Simulation summary

With HSE, we obtain for PbSnTe2 in P4/nmm (SL with (m, n) = (4, 4)) a volumetric mass density of 7.221 g/cm^3, an avg. NN distance r_NN of 3.183 Å, a lattice parameter a of 4.551 Å, a lattice parameter c of 25.81 Å, an average distance from Pb to its 6 nearest neighbors of 3.235 Å and an average distance from Sn to its 6 nearest neighbors of 3.207 Å.
Calculations on Al22.1Ba9.2Hf5.4Sr5O58.2 glass with r²SCAN+rVV10 (remark: a learned potential made the glass) yield a specific mass of 4.74 g/cm^3.
With r²SCAN, we obtain for gadolinium pyrosilicate in C2/m a volumetric mass density of 5.41 g/cm^3, an energy relative to the most stable decomposition products of 9 meV/atom and an atomisation energy per atom of 6.82 eV per atom. As measured, Gd2Si2O7 (Pna21) has a density of 5.46 g/cm³ (X-ray density).
Calculations on cubic antiperovskite CuNi3N (non-spin-polarized) with r²SCAN yield a volumetric mass density of 8.33 g/cm^3, an atomisation energy per atom of 4.54 eV per atom and a N(E_F) of 1.121 per eV per atom.
With r²SCAN+rVV10, we obtain for Sn2Li2TeSe2 in R-3m a volumetric mass density of 5.11 g/cm^3, an energy relative to the most stable decomposition products of 59 meV/atom and an atomisation energy per atom of 3.33 eV per atom.
With r²SCAN, we obtain for MnBaTeO6 in P312 a volumetric mass density of 5.25 g/cm^3, an energy relative to the most stable decomposition products of -66 meV/atom and an atomisation energy per atom of 4.76 eV per atom.
Calculations on SrScZrN3 in Imm2 with r²SCAN yield a volumetric mass density of 4.89 g/cm^3, an energy relative to the most stable decomposition products of 38 meV/atom and an atomisation energy per atom of 6.04 eV per atom.
With r²SCAN, we obtain for ZnPt2Ca2 in Immm a volumetric mass density of 8.530 g/cm^3, an avg. NN distance r_NN of 2.749 Å, a lattice parameter a of 4.224 Å, a b-axis lattice constant of 5.683 Å, a lattice parameter c of 8.690 Å and a mean Pt-site bond distance (CN = 4) of 2.708 Å.